First-principles data

| compound | space group | method | remark | formation enthalpy [eV/atom] | lab value |
|---|---|---|---|---|---|
| LiSnAsTe | Pca21 | DFT-PBEsol | - | -0.4 | - |
| ThBeO3 | R-3c | DFT-r2SCAN | - | -3.5 | - |
| Y2LuC6 | I4/mmm | DFT-PBE | - | -0.2 | - |
| V2CrB2 | P4/mbm | DFT-r2SCAN | - | -0.7 | - |
| LiInHfBr6 | R3 | DFT-r2SCAN | - | -1.4 | - |
| CdSn2F6 | P1 | DFT-r2SCAN | - | -2.4 | - |
| C2SCl4 | C2 | r2SCAN+rVV10 | - | -0.1 | - |
| chalcopyrite TlCuTe2 | - | DFT (LDA) | doubtful: it includes the strain energy of another functional's geometry | -0.1 | TlCuTe2 (phase not stated): formation enthalpy = -72.6 kJ/mol (298 K, EMF) |